First-principles data

At the PET-OMat-S (machine-learned potential) level, HfZr4VN6 (P3m1) (remark: not the ground state; without LO-TO splitting) shows a maximum zone-center phonon frequency (no LO-TO splitting) of 519 cm⁻¹.

At the r²SCAN+rVV10 level, a-SbSeS (atomic ratio Sb:Se:S = 29:33:38) shows a harmonic specific heat at 500 K of 0.331 J g⁻¹ K⁻¹ and a harmonic specific heat at 600 K of 0.334 J g⁻¹ K⁻¹.

At the r2SCAN level, antiperovskite Ca3SnO (Pm-3m) (+1.5% biaxial strain in the (110) plane) shows a lowest optical phonon frequency at Γ (imaginary shown as negative) of 91.35 cm⁻¹.

According to HSE06, KRbMnF5 (Pmmm) has a formation enthalpy of -2.88 eV per atom.